First-principles data

Calculations on HfCo5P2 in Immm with r2SCAN meta-GGA yield a total spin moment of 0.00 μB/formula unit.

With r2SCAN meta-GGA, we obtain for the Fe-Ir-Ni compound FeIr2Ni in I-4m2 a net magnetic moment of 3.82 μB/formula unit.

Calculations on ScIn3O3 (scandium indium oxide) in P-3m1 with r2SCAN meta-GGA yield a magnetic moment of 0.00 μB/formula unit.

Calculations on BeGa2Br4 (beryllium gallium bromide) in P21 with r²SCAN+rVV10 yield a total magnetic moment of 0.00 μB per formula unit.

Calculations on SmNi2Ge2 (samarium nickel germanide) in P4/nmm with DFT (PBE) (remark: 4f moments left out) yield a magnetic moment of 0.00 μB/formula unit.

With DFT (PBE), we obtain for Na4RuIrO6 (sodium ruthenium iridium oxide) in C2 (remark: another spin order may be lower) a magnetic moment of 3.0 μB per formula unit.

Calculations on ScBiPo3 in C2/m with r2SCAN meta-GGA yield a magnetic moment per formula unit of 0.00 μB.

Calculations on Y2MoO5 in P-1 with r2SCAN meta-GGA yield a magnetic moment of 0.00 μB per formula unit.

Calculations on Ta3CuC2S2 in R-3m with r2SCAN meta-GGA yield a magnetic moment of 0.00 μB per formula unit.

With r2SCAN meta-GGA, we obtain for CaFeCoB6 in Imm2 a net magnetic moment of 0.00 μB per formula unit.

Calculations on SrScAlTiO6 in R3 with r2SCAN meta-GGA yield a total magnetic moment of 0.00 μB per formula unit.

With r²SCAN+rVV10, we obtain for RbNa5As2 (rubidium sodium arsenide) in P3m1 a total spin moment of 0.00 μB/formula unit.

With r2SCAN meta-GGA, we obtain for Pd3Sb (palladium antimonide) in Pm-3m a total magnetization of 0.00 μB per formula unit.

Calculations on NaHgAs (sodium mercury arsenide) in Cmcm with r²SCAN+rVV10 yield a total spin moment per formula unit of 0.00 μB.

With PBEsol+SOC, we obtain for the Mn-Fe-Pt compound Mn2FePt9 in P-3m1 (remark: another spin order may be lower) a total magnetic moment per formula unit of 12.77 μB.

Calculations on Ni2FeOF5 in I41md with r²SCAN+U (remark: the magnetic order is undecided) yield a total spin moment per formula unit of 0.00 μB.